Calculated properties

In1 Ni5 Sr1 (space group No. 166) by DFT (r2SCAN) => Ni 3d orbital occupancy per atom 8.9, mean energy of the filled nickel 3d states measured from the Fermi level -1.75 eV, In 5s orbital occupancy per atom 1.4, mean energy of the filled indium 5s states measured from the Fermi level -6.09 eV, In 5p orbital occupancy per atom 2.5, mean energy of the filled indium 5p states measured from the Fermi level -3.04 eV
Co9 Mn1 Ti2 (space group No. 160) by DFT (r2SCAN) => Ti 3d orbital occupancy per atom 3.0, mean energy of the filled titanium 3d states measured from the Fermi level -2.54 eV, Mn 3d orbital occupancy per atom 5.7, mean energy of the filled manganese 3d states measured from the Fermi level -2.27 eV, Co 3d orbital occupancy per atom 7.8, mean energy of the filled cobalt 3d states measured from the Fermi level -2.42 eV
Bi1 C1 Ca1 La2 (space group No. 123) by r²SCAN+rVV10 => La 5d orbital occupancy per atom 2.1, La 4f orbital occupancy per atom 0.2, mean energy of the filled lanthanum 4f states measured from the Fermi level -1.65 eV, C 2p orbital occupancy per atom 3.4, mean energy of the filled carbon 2p states measured from the Fermi level -1.94 eV, Bi 6s orbital occupancy per atom 1.7
Ag2 As1 K1 O4 (space group No. 121) by DFT (r2SCAN) => As 4p orbital occupancy per atom 1.2, barycentre of the filled part of the As 4p band referenced to the valence band edge Ev -6.01 eV, O 2p orbital occupancy per atom 5.0, barycentre of the filled part of the O 2p band referenced to the valence band edge Ev -3.88 eV
Mo3 O12 Rb2 Se1 (space group No. 173) by DFT (r2SCAN) => O 2p orbital occupancy per atom 4.8, barycentre of the filled part of the O 2p band referenced to the valence band edge Ev -2.35 eV
Sr3Ni2O6 (space group I4/mmm) by r²SCAN+U => Ni 3d orbital occupancy per atom 8.1, mean energy of the filled nickel 3d states measured from the Fermi level -3.47 eV, O 2p orbital occupancy per atom 5.2, mean energy of the filled oxygen 2p states measured from the Fermi level -2.14 eV
Ag2 Cs3 Rb1 Sb2 (space group No. 6) by r²SCAN+rVV10 => Sb 5s orbital occupancy per atom 1.7, barycentre of the filled part of the Sb 5s band referenced to the valence band edge Ev -8.03 eV, Sb 5p orbital occupancy per atom 4.5, barycentre of the filled part of the Sb 5p band referenced to the valence band edge Ev -0.86 eV
Ag1 Ca2 Sn2 (space group No. 127) by DFT (r2SCAN) => Ag 4d orbital occupancy per atom 9.8, mean energy of the filled silver 4d states measured from the Fermi level -4.93 eV, Sn 5s orbital occupancy per atom 1.7, mean energy of the filled tin 5s states measured from the Fermi level -7.24 eV, Sn 5p orbital occupancy per atom 3.6, mean energy of the filled tin 5p states measured from the Fermi level -2.06 eV